Computed values

amorphous Si70Ge30 oxide
functional: r2SCAN+rVV10
remark: a learned potential made the glass; the cells have voids
harmonic heat capacity (500 K): 0.816 J/(g K)
harmonic heat capacity (600 K): 0.866 J/(g K)